Calculated properties

We ran DFT (r2SCAN) on BeIrAcN (space group P4/nmm, #129) and found that its DOS at EF with SOC is 0.33 per eV per atom.
We ran DFT (r2SCAN) on Sc2CoAuC (space group P4/mmm) and found that its DOS at EF with SOC is 0.41 per eV per atom.
When UMnRbSe3 (space group Cmcm, #63) is calculated with r2SCAN+rVV10, the DOS at EF with SOC is 0.22 per eV per atom.
We ran DFT (r2SCAN) on Zr2CBi (space group R3m, #160) and found that its DOS at EF with SOC is 0.43 per eV per atom.
When Hf4CuSi (space group P4/mcc) is calculated with DFT (r2SCAN), the DOS at EF with SOC is 1.06 per eV per atom and the atomization energy per atom with SOC is 5.86 eV atom⁻¹.
We ran DFT (r2SCAN) on MnHf6Te2 (space group P-62m, #189) and found that its DOS at EF with SOC is 0.51 per eV per atom.
When HfY2CaP4 (space group P2/m, #10) is calculated with DFT (r2SCAN), the DOS at EF with SOC is 0.11 per eV per atom and the atomization energy per atom with SOC is 5.33 eV atom⁻¹.
When La2Zn7Sn (space group P-4m2) is calculated with DFT (r2SCAN), the DOS at EF with SOC is 0.41 per eV per atom.
When monoclinic SnCu2S3 is calculated with DFT (r2SCAN), the DOS at EF with SOC is 0.005 per eV per atom.
We ran DFT (r2SCAN) on PaSc3K4S8 (space group R-3m, #166) and found that its DOS at EF with SOC is 0.52 per eV per atom.
We ran DFT (r2SCAN) on Sr3Au2Al7 (space group R-3m) and found that its DOS at EF with SOC is 0.42 per eV per atom.
When GaPtMn2 (space group P4/mmm, #123) is calculated with DFT (r2SCAN), the DOS at EF with SOC is 0.40 per eV per atom.
We ran DFT (r2SCAN) on Au4Ho (space group I4/m, #87) and found that its DOS at EF with SOC is 0.29 per eV per atom.
We ran r2SCAN+rVV10 on Th4EuAs5 (space group C2/m, #12) and found that its DOS at EF with SOC is 0.55 per eV per atom.
When SnCuNiMg (space group F-43m, #216) is calculated with DFT (r2SCAN), the DOS at EF with SOC is 0.28 per eV per atom.
When Al2Pt9Sb (space group P4/mmm, #123) is calculated with DFT (r2SCAN), the DOS at EF with SOC is 0.43 per eV per atom.
When GaTa4C2P (space group P-6m2, #187) is calculated with DFT (r2SCAN), the DOS at EF with SOC is 0.29 per eV per atom.
We ran DFT (r2SCAN) on Pd5Zr2Hf (space group Pbam, #55) and found that its DOS at EF with SOC is 0.62 per eV per atom.
We ran r2SCAN+rVV10 on NaSbPo2 (space group C2/c, #15) and found that its DOS at EF with SOC is 0.04 per eV per atom.
We ran DFT (r2SCAN) on Zn16Hf (space group Cmcm, #63) and found that its DOS at EF with SOC is 0.22 per eV per atom and its atomization energy per atom with SOC is 1.81 eV atom⁻¹.
When Nb4ZrHf (space group F-43m, #216) is calculated with DFT (r2SCAN), the DOS at EF with SOC is 1.83 per eV per atom and the atomization energy per atom with SOC is 6.12 eV atom⁻¹.
When Sn2ZnBa8 (space group C2/m, #12) is calculated with DFT (r2SCAN), the DOS at EF with SOC is 0.37 per eV per atom.
We ran DFT (r2SCAN) on TiTa5Nb4 (space group C2/m) and found that its DOS at EF with SOC is 1.44 per eV per atom and its atomization energy per atom with SOC is 6.75 eV atom⁻¹.